Simulation summary

A (-111) slab of triclinic BiTe2Br4 (P-1) (Br-terminated, with Br and Br beneath) was studied in r²SCAN+rVV10, where its surface energy σ equals 0.18 J/m^2.